Simulation summary

Sr4As2Te in I-42d was studied in r2SCAN+rVV10, where its cell volume V equals 881.2 Å³ and its number of formula units Z equals 4. Within MACE-MPA-0 (machine-learned potential), hexagonal MoP in P63/mmc is found to have a cell volume V of 70.33 Å³, a number of formula units Z of 2 and a volume per atom of 17.58 Å³. Within r²SCAN, Ca3Ni3Ga8 in Immm is found to have a cell volume V (28 atoms) of 489.2 Å³ and a volume per atom of 17.47 Å³. orthorhombic Nb2O5 in Pmmn was studied in r2SCAN+D3(BJ), where its cell volume V (Z = 2) equals 195.1 Å³ and its volume per atom equals 13.94 Å³. orthorhombic NbAs in Cmcm was studied in r²SCAN, where its cell volume V (24 atoms) equals 412.8 Å³. monoclinic Co4HfZrSi4 in C2/m was studied in PBE, where its cell volume V equals 268.8 Å³, its number of formula units Z equals 2 and its volume per atom equals 13.44 Å³. Within r²SCAN, hexagonal KSr3Ta4O12 in P-6m2 is found to have a cell volume V of 277.4 Å³, a number of formula units Z of 1 and a volume per atom of 13.87 Å³. Zr2NbN3 in Immm was studied in r²SCAN, where its cell volume V equals 139.3 Å³, its number of formula units Z equals 2 and its volume per atom equals 11.61 Å³.